r2SCAN+rVV10+SOC gives tetragonal Mg₂AuGaS₄ (I4̄2m, #121) a unit-cell volume (16 atoms) of 345.1 Å³ and a volume per atom of 21.57 Å³.
SevenNet-0 (machine-learned potential) predicts that cubic CaPdF₆ (Fm3̄m, #225) has a conventional cell volume (32 atoms) of 592.9 Å³ and a volume per atom of 18.53 Å³.
HSE gives cubic ZrAgCuSn (F4̄3m, #216) a cell volume V (16 atoms) of 291.9 Å³ and a volume per atom of 18.24 Å³.
SOGGA gives monoclinic BaLiBiTe₃ (P2₁/m, #11) a unit-cell volume (12 atoms) of 394.2 Å³ and a volume per atom of 32.85 Å³.
GGA-PBEsol gives MnAu (Pm-3m) (remark: not the ground state) a unit cell volume of 31.78 Å³ and a number of atoms in the cell of 2.
r2SCAN+U+rVV10 predicts that TiW2O7 (P-1) has a unit cell volume (40 atoms) of 449.6 Å³.
r²SCAN gives tetragonal BiZr₃₁O₆₄ (I4̄m2, #119) a volume of the conventional unit cell of 4370 Å³ and a number of atoms in the cell of 384.
HSE gives trigonal Hf₂GeO₆ (P321, #150) a unit cell volume of 304.8 Å³ and a number of atoms in the cell of 27.